{"compound": "FeAl₃", "space_group": "P4₂/mnm", "system": "T = 600 K", "method": "r2SCAN", "cubic-to-harmonic force ratio in percent at classical thermal displacements": 18, "percent 4-phonon contribution to τ⁻¹ of heat-carrying phonons": 9, "percentage contribution of tunneling to thermal conductivity": 12}
{"compound": "PbSe", "space_group": "Cm", "system": "T = 300 K", "method": "r2SCAN+rVV10", "cubic-to-harmonic force ratio in percent at classical thermal displacements": 23, "percent 4-phonon contribution to τ⁻¹ of heat-carrying phonons": 12, "percentage contribution of tunneling to thermal conductivity": 11}
{"compound": "Nb₂B₃", "space_group": "Cmcm", "system": "T = 600 K", "method": "r2SCAN", "cubic-to-harmonic force ratio in percent at classical thermal displacements": 17, "percent 4-phonon contribution to τ⁻¹ of heat-carrying phonons": 5, "percentage contribution of tunneling to thermal conductivity": 2}
{"compound": "PtGe2Te2S2", "space_group": "C2/m", "system": "at 300 K", "method": "r2SCAN+rVV10", "cubic-to-harmonic force ratio in percent at classical thermal displacements": 16, "percent 4-phonon contribution to τ⁻¹ of heat-carrying phonons": 6, "percentage contribution of tunneling to thermal conductivity": 1}
{"compound": "Ba₂NiTe₄O₁₀Cl₂", "space_group": "P-1", "system": "T = 300 K", "method": "r2SCAN+U", "cubic-to-harmonic force ratio in percent at classical thermal displacements": 16, "percent 4-phonon contribution to τ⁻¹ of heat-carrying phonons": 9, "percentage contribution of tunneling to thermal conductivity": 17}
{"compound": "PbCuAsO₄", "space_group": "P-1", "system": "T = 600 K", "method": "r2SCAN", "cubic-to-harmonic force ratio in percent at classical thermal displacements": 24, "percent 4-phonon contribution to τ⁻¹ of heat-carrying phonons": 24, "percentage contribution of tunneling to thermal conductivity": 30}
{"compound": "MgMnSnO₄", "space_group": "Imma", "system": "T = 600 K", "method": "r2SCAN+U", "cubic-to-harmonic force ratio in percent at classical thermal displacements": 23, "percent 4-phonon contribution to τ⁻¹ of heat-carrying phonons": 9, "percentage contribution of tunneling to thermal conductivity": 7}
{"compound": "BaCoN₃", "space_group": "C2/m", "system": "T = 300 K", "method": "r2SCAN", "cubic-to-harmonic force ratio in percent at classical thermal displacements": 18}
{"compound": "Sr₅Ga₆O₁₄", "space_group": "P2₁/c", "system": "T = 300 K", "method": "r2SCAN", "cubic-to-harmonic force ratio in percent at classical thermal displacements": 17, "percent 4-phonon contribution to τ⁻¹ of heat-carrying phonons": 13, "percentage contribution of tunneling to thermal conductivity": 39}
{"compound": "Sr3Al4O9", "space_group": "P-1", "system": "at 600 K", "method": "r2SCAN", "cubic-to-harmonic force ratio in percent at classical thermal displacements": 22, "percent 4-phonon contribution to τ⁻¹ of heat-carrying phonons": 19, "percentage contribution of tunneling to thermal conductivity": 35}
{"compound": "Sr₃ZnPtO₆", "space_group": "R-3c", "system": "T = 300 K", "method": "r2SCAN", "cubic-to-harmonic force ratio in percent at classical thermal displacements": 15, "percent 4-phonon contribution to τ⁻¹ of heat-carrying phonons": 14, "percentage contribution of tunneling to thermal conductivity": 26}
{"compound": "Y₃AlO₆", "space_group": "R-3", "system": "T = 600 K", "method": "r2SCAN", "cubic-to-harmonic force ratio in percent at classical thermal displacements": 18, "percent 4-phonon contribution to τ⁻¹ of heat-carrying phonons": 4, "percentage contribution of tunneling to thermal conductivity": 16}